Simulation summary

Cu2Sb-type MnAlGe (P4/nmm, No. 129); PBEsol; net moment: 1.74 μB/formula unit
CaAlON (P3m1); r2SCAN; total spin moment: 0.00 μB per formula unit
SrZnBi2 (I4/mmm, No. 139); PBEsol; net moment per formula unit: 0.00 μB
Co3SiGe2 (P-3m1, No. 164); PBEsol (remark: another spin order may be lower); net magnetisation: 1.87 μB per formula unit
Pd3S (Cmcm, No. 63); r²SCAN+rVV10; magnetic moment per formula unit: 0.00 μB
LiSr5Si2Bi (Pnma, No. 62); r2SCAN; magnetic moment per formula unit: 0.00 μB
ZrNbP (Pnma, No. 62); r2SCAN; magnetic moment: 0.00 μB/formula unit
GaF3 (R-3c, No. 167); optB86b-vdW; total magnetic moment: 0.00 μB/formula unit
Gd6AlSb2 (P-62m, No. 189); PBE; magnetic moment: 47.85 μB per formula unit
Ba3Mn2As2Te2 (R-3m); HSE06; net moment per formula unit: 0.00 μB
Sr2Pd2SiP (P-6m2, No. 187); r2SCAN; total magnetic moment per formula unit: 0.00 μB
Zr3NiIr2Bi3 (Imm2, No. 44); PBEsol; magnetic moment: 0.00 μB per formula unit